Computed values

crystal  symmetry  theory  remark  magnetic moment per formula unit [μB]
Cu2RhO2F  P21/m, no. 11  r2SCAN+U  -  0.00
cobalt manganite  Cm, no. 8  r2SCAN+U+rVV10  -  5.00
Hg2GeSe4  I-4  r2SCANh  -  0.00
MnCu3Zn6  P21/m, no. 11  DFT-r2SCAN  -  0.00
W2Fe3Si  P63/mmc  DFT-HSE06  -  8.04
HoCd2Si2  I4/mmm, no. 139  DFT-r2SCAN  4f moments left out  0.00
MgScAlO4  P21/m, no. 11  DFT-r2SCAN  -  0.00
MnFeF6  R-3  DFT-HSE06  not the ground state  9.00
Ir2Si3  P21/c, no. 14  DFT-r2SCAN  -  0.00
HfFe5  F-43m, no. 216  DFT-PBEsol  -  10.00
LiNiCoF6  P42nm, no. 102  DFT-r2SCAN  -  0.00
PbRhF6  R-3  N12  another spin order may be lower  0.99